Simulation summary

1. tetragonal Ag5Au2 [#139], +2% biaxial (100) strain at constant perpendicular cell length: DFT (LDA) calculated band-gap energy 0.00 eV
2. Fe4PdAl5 [P4/mmm]: DFT-r2SCAN total magnetic moment per atom 0.00 μB per atom
3. rhombohedral InSiS3 [#148]: r2SCAN, without spin-orbit coupling, over all directions electron effective mass 0.28 m0
4. Ni8N [Fm-3m]: r2SCAN+SOC net spin magnetization 0.46 T
5. tetragonal VCr2 [#139]: DFT-r2SCAN shear modulus μ 89.3 GPa, Young's modulus E 212 GPa, Poisson ratio (ν) 0.19, volumetric mass density 6.72 g/cm3, bulk modulus under hydrostatic loading 113 GPa, A^U 0.23
6. tetragonal MgCuIn4 [#140]: DFT-r2SCAN occupation n_3d per Cu atom 9.7, centre of gravity of the occupied Cu 3d states with respect to the Fermi energy -3.45 eV, occupation n_5s per In atom 1.3, centre of gravity of the occupied In 5s states with respect to the Fermi energy -5.12 eV, occupation n_5p per In atom 2.2, centre of gravity of the occupied In 5p states with respect to the Fermi energy -3.30 eV
7. akimotoite (magnesium metasilicate), H at an interstitial site, growth conditions most conducive to defect formation: r2SCAN with HSE06 band edges formation energy (charge +1, Fermi level at VBM) -1.88 eV, formation energy (charge 0, Fermi level at VBM) 4.36 eV, formation energy (charge -1, Fermi level at VBM) 9.89 eV
8. orthorhombic ordered BaTe0.75Se0.25 [#47]: r2SCAN+rVV10 shifted to the HSE06 gap calculated onset–gap separation (E_onset − E_gap) 0.34 eV, direct absorption onset at α = 10 μm⁻¹ 2.90 eV, α_dir(589 nm) 0.00 per μm, ideal solar cell efficiency for a 0.5 μm thick absorber with direct absorption only 8.3 %
9. NaI (110) (Fm-3m) on a KLaO2 (10-14) (R-3m) substrate: r2SCAN+rVV10 with HSE06 band edges ΔEv (NaI relative to KLaO2) -0.727 eV, ΔEc (NaI relative to KLaO2) -1.39 eV
10. Si (001)–ZrSi interface, with interfacial Mo: DFT-r2SCAN interfacial energy σ 1.34 J/m^2
11. MAX-phase Ta2GaC: WC volume 14.1 Å³/atom
12. monoclinic CsCrP2O7 [#14], at T = 300 K: r2SCAN+U lattice thermal conductivity κL 1.7 W/m-K, isotopically pure κph 1.7 W/m-K, lattice thermal conductivity including grain-boundary scattering (100 nm grains) 1.4 W/m-K, lattice heat diffusivity 0.85 mm²/s, ρc_v 1.96 MJ/(m³ K), mode-heat-capacity-weighted average anharmonic linewidth as a percentage of frequency 2.1
13. monoclinic ordered HgS0.75Te0.25 [#6]: DFT-PBEsol volumetric mass density 7.751 g/cm3, lattice parameter a 6.983 Å, unit-cell edge length b 4.262 Å, angle between the a and c axes of the conventional cell 90.17 °, mean Hg-site bond distance (CN = 4) 2.618 Å
14. tetragonal Sr2MnHfO6 [#123]: r2SCAN+U shifted to the HSE06 gap long-wavelength refractive index 2.32, clamped-ion dielectric permittivity ε(∞) 5.37, refractive index at a wavelength of 589 nm 2.76, birefringence in the long-wavelength limit 0.161, birefringence value (Δn) at λ = 589 nm 0.612, direct absorption onset at α = 1 μm⁻¹ 1.64 eV
15. rhombohedral ordered W0.25Mo0.75 [#166]: DFT-r2SCAN (remark: without LO-TO splitting) highest optical phonon frequency at Γ 274 1/cm
16. trigonal SrGa2Si2 [#164]: DFT-r2SCAN lattice parameter a 4.175 Å, cell parameter along the c axis 7.418 Å, volumetric mass density 4.201 g/cm3, average nearest-neighbour interatomic distance 2.624 Å, separation of the closest pair of atoms 2.483 Å